1. Lu4ON3 (Pm-3m): DFT (PBE) unit cell volume 106.5 Å³, number of atoms in the cell 8
2. WRuO4 (Cmmm, No. 65): PW91 unit cell volume 133.2 Å³, number of atoms in the cell 12, volume per atom 11.10 Å³
3. CuAl6 (R-3, No. 148): DFT (PBEsol) unit cell volume (hexagonal axes) 323.0 Å³, number of atoms in the cell 21
4. Cs2ZrBr3I3 (R3m, No. 160): TPSS unit cell volume (hexagonal axes) 1229 Å³, number of formula units Z 3